DFT results

When (H3O)SbF6 (I2_13, #199) is calculated with r2SCAN+rVV10 shifted to the HSE06 gap, the onset of direct absorption at 10 per μm is 8.29 eV, the direct absorption at 589 nm is 0.00 per μm and the efficiency of an ideal solar cell 0.5 μm thick by direct absorption is 0.0 %.
We ran r2SCAN+rVV10 shifted to the HSE06 gap on Fr2AgAuCl6 (I4/mmm, #139) and found that its onset of direct absorption at 10 per μm is 1.30 eV and its efficiency of an ideal solar cell 0.5 μm thick by direct absorption is 30.1 %.
When C15H10Cl2O (P-1) is calculated with r2SCAN+rVV10 shifted to the HSE06 gap, the onset of direct absorption at 10 per μm is 3.15 eV, the direct absorption at 589 nm is 0.00 per μm and the efficiency of an ideal solar cell 0.5 μm thick by direct absorption is 4.3 %.
When Sr2ZrGeO6 (Fm-3m) is calculated with r2SCAN shifted to the HSE06 gap, the onset of direct absorption at 10 per μm is 6.68 eV, the direct absorption at 589 nm is 0.00 per μm and the efficiency of an ideal solar cell 0.5 μm thick by direct absorption is 0.0 %.
When CaBr4 (P-1, #2) is calculated with r2SCAN+rVV10 shifted to the HSE06 gap, the onset of direct absorption at 10 per μm is 3.24 eV, the direct absorption at 589 nm is 0.00 per μm and the efficiency of an ideal solar cell 0.5 μm thick by direct absorption is 3.6 %.
When gamma-Si3N4 (Fd-3m, #227) is calculated with r2SCAN shifted to the HSE06 gap, the onset of direct absorption at 10 per μm is 7.27 eV, the direct absorption at 589 nm is 0.00 per μm and the efficiency of an ideal solar cell 0.5 μm thick by direct absorption is 0.0 %.
We ran r2SCAN shifted to the HSE06 gap on Rb2SrPbF6 (Fm-3m, #225) and found that its onset of direct absorption at 10 per μm is 6.04 eV, its direct absorption at 589 nm is 0.00 per μm and its efficiency of an ideal solar cell 0.5 μm thick by direct absorption is 0.0 %.
We ran r2SCAN+rVV10 shifted to the HSE06 gap on CsCl-type RbCl and found that its onset of direct absorption at 10 per μm is 7.44 eV, its direct absorption at 589 nm is 0.00 per μm and its efficiency of an ideal solar cell 0.5 μm thick by direct absorption is 0.0 %.
We ran r2SCAN+rVV10 shifted to the HSE06 gap on Fr2LiYI6 (Fm-3m, #225) and found that its onset of direct absorption at 10 per μm is 4.38 eV, its direct absorption at 589 nm is 0.00 per μm and its efficiency of an ideal solar cell 0.5 μm thick by direct absorption is 0.0 %.
We ran r2SCAN+rVV10 shifted to the HSE06 gap on double perovskite Cs2NaDyBr6 and found that its onset of direct absorption at 10 per μm is 5.87 eV, its direct absorption at 589 nm is 0.00 per μm and its efficiency of an ideal solar cell 0.5 μm thick by direct absorption is 0.0 %.
We ran r2SCAN+U shifted to the HSE06 gap on KU2O6 (F-43m) and found that its onset of direct absorption at 10 per μm is 4.48 eV, its direct absorption at 589 nm is 0.00 per μm and its efficiency of an ideal solar cell 0.5 μm thick by direct absorption is 0.3 %.
When Na6HgBr6Cl2 (Fm-3m, #225) is calculated with r2SCAN+rVV10 shifted to the HSE06 gap, the onset of direct absorption at 10 per μm is 4.27 eV, the direct absorption at 589 nm is 0.00 per μm and the efficiency of an ideal solar cell 0.5 μm thick by direct absorption is 0.7 %.
When Gd2(CO3)3 (I213) is calculated with r2SCAN shifted to the HSE06 gap, the onset of direct absorption at 10 per μm is 7.81 eV, the direct absorption at 589 nm is 0.00 per μm and the efficiency of an ideal solar cell 0.5 μm thick by direct absorption is 0.0 %.
When Cs2AgIrF6 (Fm-3m) is calculated with r2SCAN shifted to the HSE06 gap, the onset of direct absorption at 10 per μm is 5.48 eV, the direct absorption at 589 nm is 0.00 per μm and the efficiency of an ideal solar cell 0.5 μm thick by direct absorption is 0.0 %.
When RbAgRhF6 (P312, #149) is calculated with r2SCAN shifted to the HSE06 gap, the onset of direct absorption at 10 per μm is 1.51 eV, the direct absorption at 589 nm is 24 per μm and the efficiency of an ideal solar cell 0.5 μm thick by direct absorption is 21.3 %.
We ran r2SCAN+U+rVV10 shifted to the HSE06 gap on Li4MoBr6F (F-43m, #216) and found that its onset of direct absorption at 10 per μm is 4.38 eV, its direct absorption at 589 nm is 0.00 per μm and its efficiency of an ideal solar cell 0.5 μm thick by direct absorption is 0.6 %.
We ran r2SCAN+rVV10 shifted to the HSE06 gap on Ag3NbS4 (P-43m, #215) and found that its onset of direct absorption at 10 per μm is 3.10 eV, its direct absorption at 589 nm is 0.00 per μm and its efficiency of an ideal solar cell 0.5 μm thick by direct absorption is 4.9 %.
We ran r2SCAN+rVV10 shifted to the HSE06 gap on Cs2AgAcCl6 (Fm-3m, #225) and found that its onset of direct absorption at 10 per μm is 6.10 eV, its direct absorption at 589 nm is 0.00 per μm and its efficiency of an ideal solar cell 0.5 μm thick by direct absorption is 0.0 %.
We ran r2SCAN shifted to the HSE06 gap on double perovskite Ba2EuNbO6 (Fm-3m, #225) and found that its onset of direct absorption at 10 per μm is 3.94 eV, its direct absorption at 589 nm is 0.00 per μm and its efficiency of an ideal solar cell 0.5 μm thick by direct absorption is 0.1 %.